Computed values

* hexagonal C₂GaSiZr₄ (space group P6̄m2, No. 187): HSE06 hybrid DFT elastic constant C33 267.7 GPa, elastic constant C44 109.4 GPa, VRH Poisson's ratio 0.219, isotropic aggregate VP 6.844 km/s, polycrystalline shear wave velocity 4.106 km/s, ΘD (elastic) 531.8 K
* trigonal Ca₂MnS₃ (space group P3̄m1, No. 164): r2SCAN meta-GGA (remark: not the ground state) elastic constant C33 119.0 GPa, elastic constant C44 43.31 GPa, highest spin magnetic moment among all atomic sites 4.380 μB, VRH Poisson's ratio 0.257, isotropic aggregate VP 6.357 km/s, polycrystalline shear wave velocity 3.634 km/s
* delta-Al₃Pd₂ (space group P3̄m1, No. 164): r2SCAN meta-GGA elastic constant C33 276.8 GPa, elastic constant C44 70.02 GPa, VRH Poisson's ratio 0.283, isotropic aggregate VP 6.217 km/s, polycrystalline shear wave velocity 3.423 km/s, ΘD (elastic) 451.7 K
* rhombohedral ordered Ta₁.₅Nb₁.₅Pt (space group R32, No. 155): DFT (PBEsol) elastic constant C33 325.5 GPa, elastic constant C44 125.1 GPa, VRH Poisson's ratio 0.316, isotropic aggregate VP 4.936 km/s, polycrystalline shear wave velocity 2.559 km/s, ΘD (elastic) 332.2 K
* hcp Dy (space group P6₃/mmc, No. 194): revPBE elastic constant C33 80.4 GPa, elastic constant C44 25.4 GPa, elastic constant C66 25.8 GPa; vs expt.: C33 78.6 GPa (hexagonal, single crystal, 298 K), C44 24.3 GPa (single crystal), C66 26.4 GPa (hexagonal, single crystal, 4.2 K)
* hexagonal AlCoMg₂ (space group P6₃/mmc, No. 194), cell parameters taken from Mg₂PtAl: HISS elastic constant C33 58.44 GPa, elastic constant C44 34.98 GPa, VRH Poisson's ratio 0.314, isotropic aggregate VP 5.232 km/s, polycrystalline shear wave velocity 2.726 km/s, ΘD (elastic) 348.9 K
* Ba5AuZn4 (space group P4/mmm): HSE06 hybrid DFT elastic constant C33 34.72 GPa, elastic constant C44 14.84 GPa, VRH Poisson's ratio 0.254, isotropic aggregate VP 2.672 km/s, polycrystalline shear wave velocity 1.535 km/s, ΘD (elastic) 155.9 K
* tetragonal CdCs₂O₄Zr (space group I4̄, No. 82): DFT (PBEsol) elastic constant C33 36.32 GPa, elastic constant C44 14.76 GPa, VRH Poisson's ratio 0.371, isotropic aggregate VP 3.312 km/s, polycrystalline shear wave velocity 1.502 km/s, ΘD (elastic) 182.0 K
* hcp Hf (space group P6₃/mmc, No. 194): optB86b-vdW elastic constant C33 204 GPa, elastic constant C44 51.3 GPa, elastic constant C66 57.0 GPa; vs expt.: C33 196.9 GPa (α, hcp, single crystal, 298 K, adiabatic), C44 55.7 GPa (hexagonal, single crystal, 293 K), C66 52 GPa (hcp, single crystal, 298 K, contains 4.1 mass% Zr)
* wurtzite CdS (space group P63mc): SCAN elastic constant C33 92.8 GPa, elastic constant C44 15.5 GPa, elastic constant C66 16.3 GPa; vs expt.: C33 93.9 GPa (hexagonal (6mm), single crystal), C44 14.7 GPa (hexagonal, single crystal, 293 K, ultrasonic), C66 16.3 GPa (wurtzite, single crystal)
* WNi4 (space group I4/m): DFT (PBEsol) elastic constant C33 353.2 GPa, elastic constant C44 159.6 GPa, VRH Poisson's ratio 0.319, isotropic aggregate VP 5.773 km/s, polycrystalline shear wave velocity 2.975 km/s, ΘD (elastic) 442.3 K
* RuCu2Al2 (space group P3m1): DFT (PBEsol) elastic constant C33 266.1 GPa, elastic constant C44 41.45 GPa, VRH Poisson's ratio 0.346, isotropic aggregate VP 5.534 km/s, polycrystalline shear wave velocity 2.688 km/s, ΘD (elastic) 371.3 K
* trigonal AsCsF₆K (space group P3m1, No. 156): HSE06 hybrid DFT elastic constant C33 10.05 GPa, elastic constant C44 6.31 GPa, VRH Poisson's ratio 0.262, isotropic aggregate VP 2.426 km/s, polycrystalline shear wave velocity 1.378 km/s, ΘD (elastic) 169.6 K
* TiOCl (space group Pmmn): r2SCAN+U+rVV10 elastic constant C33 32.2 GPa, elastic constant C44 12.6 GPa, elastic constant C66 52.0 GPa
* CsSrInCl6 (space group P312): optB88-vdW elastic constant C33 10.28 GPa, elastic constant C44 7.69 GPa, VRH Poisson's ratio 0.352, isotropic aggregate VP 2.622 km/s, polycrystalline shear wave velocity 1.254 km/s, ΘD (elastic) 126.9 K
* hexagonal CuGa₂Ti₆ (space group P6̄2m, No. 189): DFT (PBEsol) elastic constant C33 192.1 GPa, elastic constant C44 72.61 GPa, VRH Poisson's ratio 0.292, isotropic aggregate VP 6.169 km/s, polycrystalline shear wave velocity 3.344 km/s, ΘD (elastic) 443.7 K
* hexagonal B₈InTa₃ (space group P6/mmm, No. 191): DFT (PBEsol) elastic constant C33 209.4 GPa, elastic constant C44 49.53 GPa, VRH Poisson's ratio 0.232, isotropic aggregate VP 5.627 km/s, polycrystalline shear wave velocity 3.325 km/s, ΘD (elastic) 507.7 K
* zincblende SZn (space group F4̄3m, No. 216): RPBE elastic constant C33 88.8 GPa, elastic constant C44 43.7 GPa, elastic constant C66 43.7 GPa; vs expt.: C44 46.13 GPa (β, single crystal)
* tetragonal CMo₂Si₂Sr (space group P4/mmm, No. 123): SOGGA11 elastic constant C33 178.1 GPa, elastic constant C44 82.37 GPa, VRH Poisson's ratio 0.208, isotropic aggregate VP 6.615 km/s, polycrystalline shear wave velocity 4.016 km/s, ΘD (elastic) 514.7 K
* tetragonal C₄MoNb₃ (space group I4/mmm, No. 139): r2SCAN meta-GGA elastic constant C33 676.9 GPa, elastic constant C44 168.7 GPa, VRH Poisson's ratio 0.238, isotropic aggregate VP 8.614 km/s, polycrystalline shear wave velocity 5.053 km/s, ΘD (elastic) 749.5 K
* hexagonal AlC₂GeMo₄ (space group P6̄m2, No. 187), cell parameters taken from Nb₄AlGeC₂: r2SCAN meta-GGA elastic constant C33 245.3 GPa, elastic constant C44 76.54 GPa, VRH Poisson's ratio 0.269, isotropic aggregate VP 5.724 km/s, polycrystalline shear wave velocity 3.220 km/s, ΘD (elastic) 437.9 K
* MnP-type NiSi (space group Pnma): r2SCAN+rVV10 elastic constant C33 255 GPa, elastic constant C44 123 GPa, elastic constant C66 145 GPa
* tetragonal In₂La₄O (space group I4/mmm, No. 139): DFT (PBEsol) elastic constant C33 67.13 GPa, elastic constant C44 7.53 GPa, VRH Poisson's ratio 0.360, isotropic aggregate VP 3.484 km/s, polycrystalline shear wave velocity 1.631 km/s, ΘD (elastic) 178.5 K
* karrooite (MgTi2O5) (space group Cmcm): DFT (PBE) elastic constant C33 240 GPa, elastic constant C44 72.3 GPa, elastic constant C66 51.6 GPa